Simulation summary

We ran PBEsol with spin–orbit coupling on Sr2Ca6Ir (Fm-3m) and found that its high-energy cut-off of the phonon spectrum is 27 meV. We ran r2SCAN meta-GGA on FeB-type ThSi and found that its high-energy cut-off of the phonon spectrum is 35 meV. We ran r2SCAN meta-GGA on LaRhGe2 (Cmcm) and found that its high-energy cut-off of the phonon spectrum is 31 meV. When SrRu2P2 (I4/mmm) is calculated with r2SCAN meta-GGA, the high-energy cut-off of the phonon spectrum is 51 meV. We ran r2SCAN meta-GGA on BaZnIn2Sn (I4mm) and found that its high-energy cut-off of the phonon spectrum is 22 meV. When La2Rh4GaGe3 (P-4m2) is calculated with r2SCAN meta-GGA, the high-energy cut-off of the phonon spectrum is 30 meV. We ran PBEsol with spin–orbit coupling on Hf5Ge3 (P63/mcm) and found that its high-energy cut-off of the phonon spectrum is 32 meV. We ran r2SCAN meta-GGA on ScCuGe (P-62m) and found that its high-energy cut-off of the phonon spectrum is 37 meV. We ran r2SCAN meta-GGA on MgAg2Cd (Fm-3m) and found that its high-energy cut-off of the phonon spectrum is 27 meV. We ran r2SCAN meta-GGA on LiCaSn (P-6m2) and found that its high-energy cut-off of the phonon spectrum is 45 meV. When A15 Mo3Os (Pm-3n) is calculated with r2SCAN meta-GGA, the high-energy cut-off of the phonon spectrum is 35 meV. We ran r2SCAN meta-GGA on D019 Ti3In and found that its high-energy cut-off of the phonon spectrum is 34 meV.